Formula & Space group & System & Method & Remark & Result \\
\hline
AlPdCa & Pbcm & - & r2SCAN & - & ω$_p$ 3.84 eV; RMS Fermi velocity 5.80 ×10⁵ m/s; resistivity–mean free path product (ρλ) 21.0 ×10⁻¹⁶ Ω m²; ħω_p,min 2.41 eV; largest principal plasma frequency 5.03 eV; best-axis ρλ 13.8 ×10⁻¹⁶ Ω m² \\
C$_7$H$_{13}$N$_3$O$_5$ & P2$_1$ & - & r²SCAN+rVV10 shifted to the HSE06 gap & - & static refractive index n(0) 1.63; ε$_∞$ 2.64; n(589 nm) 1.64; double refraction at long wavelengths 0.177; birefringence at 589 nm 0.194; V-number 51 \\
triclinic In(SeO3)(OH) & P-1, No. 2 & Mg on the In site, 2i Wyckoff site with reduced coordinates (0.31, 0.69, 0.49) & r²SCAN with HSE06 band edges & further charges may be stable & acceptor ionization energy (0/-1) 1.70 eV; (0/-1) charge transition level below the CBM 3.46 eV \\
BaTiAs2O8 & P-3 & - & PBEsol & - & formation energy per atom -2.08 eV/atom \\
HgRb$_2$F$_5$ & C2/c & - & r2SCAN & - & NN Hg–F separation 2.08 Å; NN Rb–F separation 2.75 Å \\
Sn$_3$AlZr$_{12}$ & P4/mmm & - & r2SCAN & - & N_4d(E$_F$) of Zr in states/(eV·Zr atom) 0.90; N_3p(E$_F$) of Al in states/(eV·Al atom) 0.38; N_5s(E$_F$) of Sn in states/(eV·Sn atom) 0.016; N_5p(E$_F$) of Sn in states/(eV·Sn atom) 0.36 \\
BaCuPS4 & I-4 & - & vdW-DF-cx & doubtful: it includes the strain energy of another functional's geometry & formation energy per atom -0.92 eV/atom \\
Al$_6$NiBa & P4/mmm & - & r2SCAN & - & formation energy per atom -0.31 eV/atom \\